Computed values

Sc2Cu3Ga5 (space group Cmc2_1, no. 36) was studied in r2SCAN, where its states at the Fermi level per eV per atom of its element (Sc 3d) equals 0.75, its states at the Fermi level per eV per atom of its element (Cu 3d) equals 0.082, its states at the Fermi level per eV per atom of its element (Ga 4s) equals 0.046 and its states at the Fermi level per eV per atom of its element (Ga 4p) equals 0.27.

PZT 50/50 (space group R3m, no. 160) was studied in r2SCAN, where its nearest neighbours (Ti–O) equals 1.89 Å, its nearest neighbours (Zr–O) equals 2.01 Å and its nearest neighbours (Pb–O) equals 2.44 Å.